RbCu2TaTe4 (Ama2, orthorhombic) by r2SCAN+rVV10 => unit cell volume 987.2 Å³, number of atoms in the cell 32
CsPd4Sb12 (Im-3, cubic) by r²SCAN => unit cell volume (Z = 2) 888.8 Å³
HfZrTiN3 (Imm2, orthorhombic) by PBE => unit cell volume 135.0 Å³, number of atoms in the cell 12, volume per atom 11.25 Å³
CaMgAsBr (Pmm2, orthorhombic) by PBEsol => unit cell volume (4 atoms) 126.6 Å³
Lu2HfRe5Al (C2, monoclinic) by r²SCAN => unit cell volume 633.2 Å³, number of formula units Z 4
GdGe39AsSe32S7 (P1, triclinic) by r²SCAN => unit cell volume 1987 Å³, number of formula units Z 1, volume per atom 24.84 Å³
Hg2SSe (P-4m2, tetragonal) by Stillinger-Weber (force field) => unit cell volume (4 atoms) 106.3 Å³
PbBeSSe (Pmm2) by r²SCAN => unit cell volume 97.72 Å³, number of formula units Z 1, volume per atom 24.43 Å³
SiGe7 (P-43m) by LDA => unit cell volume 175.6 Å³, number of formula units Z 1
Li2OsVO6 (R3, rhombohedral) by r²SCAN => unit cell volume (hexagonal axes) 285.0 Å³, number of atoms in the cell 30, volume per atom 9.500 Å³
RbTa8C4O2Se6 (P-3m1, trigonal) by r²SCAN => unit cell volume 439.3 Å³, number of atoms in the cell 21
C14 Laves phase TaFe2 by PBEsol => unit cell volume (12 atoms) 148.0 Å³
Ga2TeSe4 (C2/m) by rVV10 => unit cell volume (14 atoms) 380.5 Å³, volume per atom 27.18 Å³
beta-quartz GeO2 by LDA => unit cell volume 142.9 Å³, number of formula units Z 3
MgCd5S6 (P31m, trigonal) by PET-OMat-S (machine-learned potential) => unit cell volume (Z = 1) 307.6 Å³, volume per atom 25.63 Å³
CsCu3Se2 (P-3m1, trigonal) by PBE => unit cell volume (Z = 1) 185.8 Å³, volume per atom 30.97 Å³